According to MEAM (force field), NiFe₂ (space group C2/m) (remark: doubtful: it relaxed to a cell whose proportions differ from the given one's by over 8%) has a volume of the unit cell (Z = 2) of 69.89 Å³.
According to r2SCAN+rVV10, Rb₂NiTe₂ (space group C2/m) has a volume of the unit cell (Z = 2) of 327.9 Å³.
At the DFT-r2SCAN level, Dy4MgRu (space group F-43m) shows a volume of the unit cell (96 atoms) of 2541 Å³ and a volume per atom of 26.47 Å³.
According to DFT-PBEsol, MoCo₅ (space group Cmmm) has a volume of the unit cell of 130.7 Å³ and a number of formula units Z of 2.
At the HSEsol level, Mg₂TeS (space group I4̄2d) shows a volume of the unit cell of 435.4 Å³, a number of atoms in the cell of 16 and a volume per atom of 27.21 Å³.
According to r2SCAN+U, Ni2O(PO4) (space group Pnma) has a volume of the unit cell of 330.2 Å³ and a number of atoms in the cell of 32.
At the DFT-PBEsol level, LiVPO (space group Pmma) shows a volume of the unit cell of 104.7 Å³ and a number of atoms in the cell of 8.
At the DFT-PBE level, KHgSb (space group P6₃/mmc) shows a volume of the unit cell of 218.5 Å³ and a number of atoms in the cell of 6.
According to DFT-r2SCAN, BiIn2O5 (space group C2/c) has a volume of the unit cell of 452.2 Å³ and a number of atoms in the cell of 32.
According to MACE-MPA-0 (machine-learned potential), SrSnHf₂O₆ (space group P4/mmm) has a volume of the unit cell of 142.0 Å³, a number of formula units Z of 1 and a volume per atom of 14.20 Å³.
According to DFT-r2SCAN, Rh₂InH₂ (space group I4/mmm) has a volume of the unit cell of 104.2 Å³, a number of atoms in the cell of 10 and a volume per atom of 10.42 Å³.
At the DFT-HSE06 level, Ta₄MnNb₅Ni₂ (space group C2/m) shows a volume of the unit cell of 391.7 Å³ and a number of formula units Z of 2.
At the DFT-r2SCAN level, CaZrP2O8 (space group C2/m) shows a volume of the unit cell of 315.8 Å³ and a number of formula units Z of 2.
According to DFT-r2SCAN, Hf₃ZrFe₄Cu₂ (space group P1) has a volume of the unit cell of 151.2 Å³ and a number of formula units Z of 1.
At the DFT-r2SCAN level, Y₄NiPd (space group C2/c) shows a volume of the unit cell (Z = 4) of 613.4 Å³.
According to r2SCAN+rVV10, SnPO₃F (space group P3̄) has a volume of the unit cell (12 atoms) of 209.2 Å³.